Simulation summary

DFT (r2SCAN) gives LaMnNi4 [Cccm] a volumetric mass density of 8.03 g/cm3, an energy relative to competing phases of 28 meV atom⁻¹, an atomisation energy per atom of 4.54 eV atom⁻¹ and a Fermi-level density of states of 0.53 per eV per atom.

optB86b-vdW predicts that PNH3I3 [Cm] has a computed bandgap energy of 1.61 eV.

r2SCAN+rVV10 gives RbTe2O6 [Fd-3m] a magnetic moment per atom of 0.00 μB per atom.

DFT (PBE) gives Ta2NbS6 [P63/mcm] a volumetric mass density of 5.29 g/cm3, an energy relative to competing phases of -4 meV atom⁻¹, an atomisation energy per atom of 5.69 eV atom⁻¹ and a Fermi-level density of states of 0.84 per eV per atom.

LAK predicts that Ba2PdO3 [Immm] has a computed bandgap energy of 0.51 eV.

DFT (r2SCAN) predicts that LiRh6Si4 [P-6m2] has a volumetric mass density of 7.96 g/cm3, an atomisation energy per atom of 5.62 eV atom⁻¹ and a Fermi-level density of states of 0.376 per eV per atom.

PBE+D3(BJ) predicts that magnesium oxide [Fm-3m] (shear strain of +4.5% between the [001] and [110] directions) has a computed lowest direct bandgap of 4.543 eV. In experiments on unstrained MgO (rocksalt, Fm-3m), the band gap is 7.77 eV (300 K).

MACE-MPA-0+D3(BJ) (machine-learned potential) gives a neutral missing Zn atom (site 1 of 3) in Mg2CdZn3Te6 [P3m1] (relative to the pure elements, supercell of 36 atoms) a formation energy E_f of 2.17 eV.

DFT (PBEsol) predicts that Ga2BP3 [P3m1] (remark: doubtful) has a static relative permittivity of 12.0.

revPBE gives YNiIr [Imma] (1/1 superlattice) (remark: doubtful: it includes the strain energy of another functional's geometry) an E_f of -0.62 eV atom⁻¹.

r2SCAN+rVV10 gives Cs3BrCl2 [P4/mmm] a V/N of 35.6 Å³/atom.

GLLB-SC gives K3AuO [Pm-3m] (at 3 GPa) a computed bandgap energy of 2.74 eV.

MS2 gives AgMo [P4/nmm] (lattice fixed to that of WMo) a computed bandgap energy of 0.00 eV.

r2SCAN, averaged at 300 K gives BaMgGeS4 [I-4] a direction-averaged hole mass of 1.75 m0.

PET-MAD-S 1.6 (machine-learned potential) gives SiTiC [Cmmm] a lowest optical phonon frequency at Γ (imaginary shown as negative) of -229.6 cm-1.

r2SCAN+D3(BJ) gives a sheet of 3R-Nb2CS2 (number of layers: 1) a cleavage energy E_cl of 0.50 J/m^2.